| crystal | symmetry | system | theory | remark | result |
|---|---|---|---|---|---|
| Cd2HgSeTe2 | Cmc2_1 | - | r2SCAN+rVV10 | - | number of electrons in occupied 5d states per Hg atom 10; Hg 5d-band center vs. VBM (occupied states) -6.61 eV; number of electrons in occupied 4d states per Cd atom 10; Cd 4d-band center vs. VBM (occupied states) -8.33 eV; number of electrons in occupied 5s states per Te atom 1.9; Te 5s-band center vs. VBM (occupied states) -10.90 eV |
| amorphous 38.9Ta2O5–34.7WO3–26.4GeO2 (mol%) | - | - | r2SCAN+rVV10 | a learned potential made the glass; this method failed its lab check; its conductivities tend to be low | thermal conductivity at 300 K from Allen-Feldman theory 0.573 W m-1 K-1; thermal diffusivity (300 K) 0.284 mm²/s |
| AlRhSc | P-62m | - | r2SCAN | - | reflectance at 450 nm 54 %; reflectance at 550 nm 48 %; reflectance at 633 nm 53 %; reflectance at 650 nm 53 % |
| Br6CsCuIn | P1 | - | r2SCAN+rVV10 | - | Cu–Br nearest-neighbor distance 2.44 Å; In–Br nearest-neighbor distance 2.57 Å; Cs–Br nearest-neighbor distance 3.60 Å |
| AgF6HfNa | P-31c | - | r2SCAN | - | electron density-of-states effective mass 0.66 mₑ; N_C (300 K) 1.3e+19 per cm³; ΔE to next CB 1.21 eV; m_h* 14 mₑ; valence band DOS mass 16 mₑ; effective density of states for holes at T = 300 K 1.7e+21 per cm³ |
| Ca2CuMg2 | Cmc2_1 | - | r2SCAN | - | real part ε_1 of the complex permittivity for 633 nm light -14; imaginary part of the dielectric function at 633 nm 9.5 |
| GeLa8S4Se3 (0001) surface | R-3m | terminated by 4 S, with 4 La beneath and, on the other side, terminated by 4 La, with GeSe3 beneath | r2SCAN+rVV10 | - | mean surface energy γ 1.46 J/m2; directionally averaged mean tensile surface stress f -0.6 N/m |
| ordered Sn0.5Ge0.5 | Pmna | - | HSEsol | - | softest optical mode frequency at q = 0 (negative if unstable) 37.26 cm⁻¹ |
| CuPtY2 | Pmn2_1 | - | r2SCAN | - | real part ε_1 of the complex permittivity for 633 nm light -5.4; imaginary part of the dielectric function at 633 nm 12 |
| In(101)/W2B(101), coincidence cell 3 | - | - | r2SCAN+rVV10 | - | work of separation 2.82 J/m2; shortest interatomic distance across the interface 2.42 Å; work function of In minus that of W2B -0.428 eV |
| MgZnHfTiN4 | P2/m | +1.2% biaxial strain in the (001) plane | r2SCAN | - | mean atomic volume 10.7 Å^3/atom |
| ScMn2BC | Cmcm | - | r2SCAN | - | EFG V_zz (Sc) 2.44 ×10²¹ V/m²; asymmetry parameter η of the Sc EFG tensor 0.00; unsigned quadrupole coupling constant (QCC) of Sc 13.0 MHz; highest pure quadrupole resonance frequency of scandium 2.78 MHz; EFG V_zz (Mn) 3.72 ×10²¹ V/m²; asymmetry parameter η of the Mn EFG tensor 0.46 |
| Co5Ni2Pt | Pmmn | - | r2SCAN | - | mean atomic volume 11.3 Å^3/atom |
| InO6Sr2U | P2_1/c | - | HSE06 | - | max abs(m) in U atomic spheres 0.88 μB |
| SrCuO2(O2) | P-1 | - | r2SCAN and HSE06 | - | static relative permittivity 8.5 |
| IrSi3Sr2 (001) surface | Fmmm | terminated by 2 Si, with IrSi beneath | r2SCAN | - | work function 4.86 eV |
| Al3Mg2S8V | R-3m | - | r2SCAN + spin-orbit coupling | - | V orbital moment for magnetization along the a axis -0.032 μB |
| monoclinic bismuth titanate (010) surface | - | terminated by 2 O, with 2 O and O beneath, from the bulk band edges | r2SCAN | - | VBM depth below vacuum 6.69 eV |
| Sc2GaC | P63/mmc | - | r2SCAN | - | ΔE_f -0.62 eV per atom |
| Cu16InLa15O48 | R3 | - | r2SCAN+U | - | incompressibility 171 GPa |
| Y(NO3)3 (yttrium nitrate) | P2_1/c | free holes | r2SCAN + spin-orbit coupling | The holes are so heavy that they may hop rather than move in bands, which the calculation assumes | Seebeck coefficient S at T = 900 K and doping concentration 1e+18 cm⁻³ 830 μV/K; Seebeck coefficient S at T = 900 K and doping concentration 1e+19 cm⁻³ 631 μV/K; Seebeck coefficient S at T = 900 K and doping concentration 1e+20 cm⁻³ 433 μV/K; Seebeck coefficient S at T = 900 K and doping concentration 1e+21 cm⁻³ 233 μV/K |
| MnO2S2Sr2Zn | P3m1 | - | r2SCAN shifted to the HSE06 gap | - | static refractive index n(0) 2.06; ε_∞ 4.25; refractive index at a wavelength of 589 nm 2.13; Δn (long-wavelength limit) 0.132; birefringence at 589 nm 0.164; ν_d 20 |
| NPtScTi2 | I4/mcm | - | r2SCAN | - | ΔE_f -1.44 eV per atom |
| InSc2Se | P6_3/mmc | - | LDA | - | mean atomic volume 21.0 Å^3/atom |
| alpha-tungsten trioxide | P4/ncc | +1.5% uniaxial deformation along [110] | r2SCAN | - | softest optical mode frequency at q = 0 (negative if unstable) -200.0 cm⁻¹ |
| Hf4PdRu3 | Pmmm | - | r2SCAN | - | total DOS at the Fermi energy calculated with SOC 0.64 per eV per atom |
| cubic Sc2O3 | Ia-3 | F on O's site next to Mg on Sc's site | HSE06 | - | pair binding energy for E_F at midgap (energy cost of separating the pair) 0.52 eV; pair binding energy for neutral defects (energy cost of separating the pair) 5.10 eV |
| R-3m LaSb5O12(10-14) on F-43m CuI(110) | - | - | r2SCAN+rVV10 with HSE06 band edges | - | hole barrier from LaSb5O12 into CuI -2.18 eV; electron barrier from CuI into LaSb5O12 -0.0341 eV |
| CuTe4Ti2 | I4_1/amd | chromium substitutional on copper, 1/4 substitution | r2SCAN | - | unit cell dimension a 8.087 Å; c-axis length 11.44 Å; average nearest-neighbor distance at the 4-coordinate dopant site 2.639 Å; volume change per atom 1.972 % |
| CeRbS4Si | P2_1 | - | r2SCAN+rVV10 shifted to the HSE06 gap | - | static refractive index n(0) 1.98; ε_∞ 3.92; refractive index at a wavelength of 589 nm 2.02; Δn (long-wavelength limit) 0.066; birefringence at 589 nm 0.075; ν_d 34 |
| FeAs2(101) with a RuP2(101) overlayer | - | - | r2SCAN+rVV10 with HSE06 band edges | - | hole barrier from RuP2 into FeAs2 0.0315 eV; electron barrier from FeAs2 into RuP2 -0.246 eV |
| V2NH | R-3m | - | r2SCAN+DMFT at 600 K with a fixed double counting, paramagnetic | - | DMFT-calculated electronic gap of the paramagnet 0.0 eV; m*/m_band (DMFT) 1.30; DMFT electronic specific heat coefficient per formula unit 5.2 mJ/(mol K²); max. local √⟨m_z²⟩ (DMFT) 1.78 μB; largest long-lived local moment along one axis in paramagnetic DMFT 0.20 μB |